Simulation summary

N-type carriers in rhombohedral ordered Mg0.5Hg0.5O (R-3m, No. 166) was studied in r2SCAN+SOC, where its maximum power factor divided by relaxation time at room temperature equals 21 ×10¹⁰ W/(m K² s), its maximum power factor divided by relaxation time at 600 K equals 50 ×10¹⁰ W/(m K² s) and its maximum power factor divided by relaxation time at 900 K equals 82 ×10¹⁰ W/(m K² s).
triclinic MgCoO3 (P-1, No. 2) was studied in r2SCAN+SOC, where its orbital moment of Co with magnetisation in the [0.86 1 0.48] direction equals -0.006 μB and its orbital moment of Co with magnetisation in the [1 −0.99 −0.27] direction equals 0.043 μB.
The (010) surface of Cd2HgS3 (Cmc21) (10.8 Å film) was studied in vdW-DF2, where its surface electron affinity (EA) equals 4.76 eV.
Within r2SCAN and r2SCAN+rVV10, Ba4In2Te2Se5 (P4/mbm) is found to have a high-frequency dielectric constant of 6.29, an ionic dielectric constant of 7.22, a refractive index (RI) of 2.51, a double refraction of 0.150, a sub-bandgap reflectance of 0.185 and an electronic contribution to the polarizability of 63.9 Å³ per formula unit.